Within r²SCAN+rVV10, CsBCl3 in Pnnm is found to have a quadrupole coupling size (B) of 2.44 MHz and a highest NQR line (B) of 1.22 MHz. LaSbO in I4/mmm was studied in r2SCAN, where its width of hyperbolic range equals 1.85 eV and its mean interband ε2 from 800 to 2500 nm equals 7.0. Within r2SCAN, NdTiGe in #129 (remark: metallic, and in good metals electrons carry most of the heat) is found to have a bulk over shear modulus of 1.63, a longitudinal sound speed of 4.72 km/s, a transverse sound speed of 2.74 km/s, a mean sound speed of 3.04 km/s, a Debye temperature of 320 K and a minimum lattice thermal conductivity of 0.71 W/(m K). K$_3$Zn$_2$HF$_6$ in #139 was studied in r2SCAN, where its formation energy equals -2.49 eV per atom. Within r²SCAN+rVV10, the (10-17) face of NaYS$_2$ in #166 is found to have a surface energy of 0.68 J/m². Within r2SCAN, AgBi$_2$F$_{11}$ in #72 is found to have a plasma frequency of 0.69 eV, a rms Fermi velocity of 1.40 ×10⁵ m/s, a resistivity times mean free path of 206 ×10⁻¹⁶ Ω m², a lowest plasma frequency of 0.65 eV, a highest plasma frequency of 0.74 eV and a resistivity times mean free path along best axis of 144 ×10⁻¹⁶ Ω m². CB electrons in Hg$_3$BeTe$_4$ in #215 was studied in r²SCAN + spin-orbit coupling (remark: The undoped crystal's own electrons and holes change the coefficient by 10 μV/K or more up to 10¹⁸ per cm³ at 600 K and up to 10¹⁸ at 900 K, and the second set's often at heavier doping and lower temperature too. Those values hang on the gap, and on giving electrons and holes the same relaxation time. r2SCAN usually makes a gap too narrow. HSE06 gives these bands a gap of 0.63 eV), where its highest power factor over relaxation time (300 K) equals 0.87 ×10¹⁰ W/(m K² s), its highest power factor over relaxation time (600 K) equals 5.4 ×10¹⁰ W/(m K² s) and its highest power factor over relaxation time (900 K) equals 14 ×10¹⁰ W/(m K² s). chalcopyrite CdGeP$_2$ was studied in r2SCAN (remark: without LO-TO splitting), where its highest zone-center phonon equals 383 cm⁻¹. half-Heusler ZrPdSn was studied in r2SCAN, where its density equals 8.18 g/cm³, its energy above competing phases equals -164 meV/atom and its cohesive energy equals 5.21 eV/atom. Measurements on it find a density of 8.32 g/cm³ (AgAsMg type, powder, X-ray density). the trigonal SnSe$_2$(0001)/cubic Ge(111) interface was studied in r²SCAN+rVV10, where its work of separation equals 1.25 J/m², its shortest distance across equals 2.38 Å and its interface dipole equals 1.11 eV. Within r²SCAN+rVV10, sodium palladium bromide (NaPdBr5) in C2/c, No. 15 is found to have a nearest neighbours (Pd–Br) of 2.48 Å and a nearest neighbours (Na–Br) of 2.91 Å. Y$_2$CoIr$_2$ in #71 was studied in r2SCAN (remark: metallic, and in good metals electrons carry most of the heat), where its bulk over shear modulus equals 3.25, its longitudinal sound speed equals 4.27 km/s, its transverse sound speed equals 2.00 km/s, its mean sound speed equals 2.25 km/s, its Debye temperature equals 248 K and its minimum lattice thermal conductivity equals 0.63 W/(m K).